Computed values

PET-OMat-S (machine-learned potential) gives MgAu5 (P-62m, no. 189) a conventional cell volume (6 atoms) of 107.3 Å³. HSEsol predicts that IrNiSi2 (Pmm2, no. 25) has a conventional cell volume (Z = 1) of 48.60 Å³. DFT-r2SCAN gives Sr2PdAl (R3m, no. 160) a unit cell volume (hexagonal axes, 12 atoms) of 415.5 Å³ and a volume per atom of 34.63 Å³. DFT-PBEsol gives Fe3TeO6 (R3) a volume of the unit cell (hexagonal axes, Z = 3) of 325.3 Å³. MACE-MPA-0 (machine-learned potential) gives CdF2 (Pnma) a unit cell volume of 153.1 Å³, a number of formula units Z of 4 and a volume per atom of 12.76 Å³. r2SCAN+U predicts that RaMn(SO4)2 (C2/m, no. 12) has a cell volume V (24 atoms) of 364.1 Å³ and a volume per atom of 15.17 Å³. PET-OMat-S (machine-learned potential) gives Y2CoNi4Si3 (P-4m2, no. 115) a cell volume V of 147.7 Å³ and a number of formula units Z of 1. DFT-PBEsol predicts that hafnia (C2/m, no. 12) has a cell volume (Z = 6) of 259.3 Å³. DFT-r2SCAN predicts that KNa2AsO4 (I-42m, no. 121) has a volume of the unit cell of 237.8 Å³, a number of atoms in the cell of 16 and a volume per atom of 14.86 Å³. r2SCAN+SOC predicts that ScAu4Sn (P6/mmm, no. 191) has a volume of the conventional unit cell of 115.6 Å³ and a number of formula units Z of 1. optB88-vdW gives Cu5Ge (R32, no. 155) a unit cell volume (hexagonal axes, Z = 3) of 226.4 Å³. DFT-PBEsol gives Ta2V3CN4 (P3m1, no. 156) a unit cell volume of 94.63 Å³ and a number of formula units Z of 1.